Computed values

| Compound | Symmetry | Functional | Remark | Result |
|---|---|---|---|---|
| Mg8Au3Bi2 | Cmmm | DFT (PBEsol) | - | volume of the conventional unit cell (Z = 2) 593.9 Å³ |
| Ba2RhSb2 | Ibam | r2SCAN+rVV10 | - | volume of the conventional unit cell (20 atoms) 693.0 Å³ |
| Mg3TaPd4 | P4/mmm | HSEsol | - | volume of the conventional unit cell (8 atoms) 122.8 Å³ |
| CaAl2Se4 | Cccm | r2SCAN meta-GGA | - | volume of the conventional unit cell (28 atoms) 711.8 Å³ |
| CaPt2GaGe | I4mm | r2SCAN+D3(BJ) | - | volume of the conventional unit cell (10 atoms) 181.6 Å³ |
| Zn4Te3Se | Pm-3m | SevenNet-l3i5 (machine-learned potential) | - | volume of the conventional unit cell 183.8 Å³; number of formula units Z 1; volume per atom 22.98 Å³ |
| MgLa3Fe | Pm-3m | HSE06 hybrid DFT | - | volume of the conventional unit cell (5 atoms) 154.2 Å³ |
| Pb9TiO11 | P4 | r2SCAN+rVV10 | - | volume of the conventional unit cell (Z = 1) 380.5 Å³; volume per atom 18.12 Å³ |
| Fe3O2F4 | Pmn21 | PET-OMat-S (machine-learned potential) | not the ground state | volume of the conventional unit cell (Z = 2) 212.4 Å³ |
| PdIn | Pm-3m | DFT (PBEsol) | - | volume of the conventional unit cell (Z = 1) 34.24 Å³ |
| HfZr3S8 | P-4m2 | revPBE | - | volume of the conventional unit cell 253.9 Å³; number of formula units Z 1 |
| GeSi9 | Cm | GFN1-xTB (tight binding) | - | volume of the conventional unit cell 444.2 Å³; number of atoms in the cell 20 |
| Hf11Nb5N16 | I4mm | r2SCAN meta-GGA | - | volume of the conventional unit cell 728.3 Å³; number of atoms in the cell 64 |
| delta′-dititanium nitride | I4_1/amd | DFT (PBEsol) | - | volume of the conventional unit cell (12 atoms) 148.1 Å³; volume per atom 12.34 Å³ |
| TaVPt2Al2 | P-4m2 | DFT (PBEsol) | - | volume of the conventional unit cell (Z = 1) 104.1 Å³ |
| Pt2Ni | I4/mmm | r2SCAN meta-GGA | - | volume of the conventional unit cell 83.25 Å³; number of atoms in the cell 6 |
| Ni3TiO5 | Cm | r2SCAN+U | - | volume of the conventional unit cell 182.5 Å³; number of atoms in the cell 18 |
| PbSi3 | P-4m2 | PET-OMAD-S (machine-learned potential) | - | volume of the conventional unit cell (4 atoms) 96.65 Å³ |
| Hf3Ru3GeAs2 | P-62m | r2SCAN meta-GGA | - | volume of the conventional unit cell 144.9 Å³; number of atoms in the cell 9; volume per atom 16.10 Å³ |
| W3TiSi8 | Immm | DFT (PBEsol) | - | volume of the conventional unit cell (24 atoms) 323.1 Å³; volume per atom 13.46 Å³ |
| RuAl2 | Fm-3m | vdW-DF-C09 | - | volume of the conventional unit cell 202.2 Å³; number of atoms in the cell 12 |
| Sb4Te3 | R-3m | r2SCAN+rVV10 | - | volume of the conventional unit cell (hexagonal axes) 1352 Å³; number of atoms in the cell 42 |
| SrAl2ZrO6 | P4/mmm | SevenNet-0 (machine-learned potential) | - | volume of the conventional unit cell 103.8 Å³; number of formula units Z 1 |
| CdZn2O3 | P3m1 | DFT (PBE) | - | volume of the conventional unit cell (Z = 1) 82.94 Å³ |
| LiCuS | F-43m | DFT (PBEsol) | - | volume of the conventional unit cell (12 atoms) 164.9 Å³; volume per atom 13.74 Å³ |
| AgPb2IBr4 | C2/m | r2SCAN+rVV10 | - | volume of the conventional unit cell 483.4 Å³; number of atoms in the cell 16 |
| Sc7SbS5 | Cmcm | r2SCAN meta-GGA | - | volume of the conventional unit cell (52 atoms) 991.6 Å³ |
| double perovskite Ba2ZnMoO6 | - | DFT (PBEsol) | - | volume of the conventional unit cell (40 atoms) 529.8 Å³ |
| Mg4CdO5 | Immm | SevenNet-0+D3(BJ) (machine-learned potential) | - | volume of the conventional unit cell 204.5 Å³; number of atoms in the cell 20 |
| BiSbAsPO8 | Pm | DFT (PBEsol) | - | volume of the conventional unit cell 168.9 Å³; number of atoms in the cell 12 |
| SnGeSe3 | R-3 | DFT-LDA | - | volume of the conventional unit cell (hexagonal axes, Z = 6) 717.7 Å³ |
| BaAgTeF | P4/nmm | r2SCAN+rVV10 | - | volume of the conventional unit cell 195.8 Å³; number of atoms in the cell 8 |